[HSE06] H4OCdCl3F [C2/m, #12]: computed energy band gap = 3.95 eV
[r2SCAN+rVV10] Ge0.622Cd0.378Te [R3m], random alloy: mixing energy per atom (ΔE_mix) = 4.6 meV atom⁻¹, interaction parameter of mixing Ω_mix = 0.039 eV per shared site, ρ = 6.56 g/cc, excess volume relative to Vegard's law = -0.3 %